First-principles data

When hole-type charge carriers in Na<sub>3</sub>AlF<sub>6</sub> (Immm, No. 71) is calculated with HSE06 + SOC, the S (600 K, doping 1e+18 cm⁻³) is 870 μV K⁻¹, the S (600 K, doping 1e+19 cm⁻³) is 672 μV K⁻¹, the S (600 K, doping 1e+20 cm⁻³) is 474 μV K⁻¹ and the S (600 K, doping 1e+21 cm⁻³) is 275 μV K⁻¹. We ran GW (G₀W₀@r2SCAN) on CuAl<sub>3</sub>P<sub>2</sub>Se<sub>2</sub> (P-4m2, No. 115) and found that its quasiparticle weight at the valence band maximum is 0.73 and its quasiparticle residue at the bottom of the conduction band is 0.79. When a Gd<sub>6</sub>IrO<sub>12</sub>(0001) slab (R-3, No. 148) (3 O termination above 3 O and 3 Gd, from the bulk band edges) is calculated with r2SCAN, the surface ionization potential is 5.89 eV. We ran r2SCAN+rVV10 and r2SCAN on stannite Ag<sub>2</sub>CdSnS<sub>4</sub> (remark: signs depend on the cell's orientation) and found that its e<sub>14</sub> is -0.35 C/m² and its e<sub>36</sub> is -0.30 C/m². When Ag<sub>2</sub>Au<sub>9</sub>Ge (P4/mmm, No. 123) is calculated with r2SCAN, the formation energy is 0.02 eV atom⁻¹. We ran r2SCAN shifted to the HSE06 gap on Na<sub>2</sub>Nb<sub>3</sub>F<sub>9</sub> (C2/m, No. 12) and found that its computed onset energy in excess of the band gap E<sub>g</sub> is 0.00 eV, its direct-transition absorption onset at α = 10 × 10⁴ cm⁻¹ is 2.23 eV and its α at 589 nm (direct transitions only) is 0.00 per μm. We ran r2SCAN on Pd<sub>2</sub>CuIn (Pmmn, No. 59) and found that its formation energy is -0.43 eV atom⁻¹. When Ag<sub>2</sub>Zn<sub>3</sub>Al<sub>7</sub> (P2/m, No. 10) is calculated with r2SCAN, the reflectivity (450 nm) is 84 %, the reflectivity (550 nm) is 84 %, the reflectivity (633 nm) is 83 % and the reflectivity (650 nm) is 83 %. When Hf<sub>2</sub>RuAu<sub>6</sub> (C2/m, No. 12) is calculated with r2SCAN, the Re(ε) at 633 nm is 5.9 and the dielectric loss factor ε″ at 633 nm wavelength is 21. We ran r2SCAN on CaBi<sub>2</sub>O<sub>6</sub> (P-31m, No. 162) and found that its computed minimum direct band gap is 1.85 eV. When the (100) surface of MgMo2O4 (Fd-3m) (ending in half a plane of Mo2O4 over Mg) is calculated with r2SCAN+U, the sphere-integrated magnetic moment of the topmost molybdenum atoms is 0.66 Bohr magnetons. When Y<sub>8</sub>In<sub>2</sub>Ga (C2/m, No. 12) is calculated with r2SCAN, the electron population outside the atomic regions per formula unit is 0.19.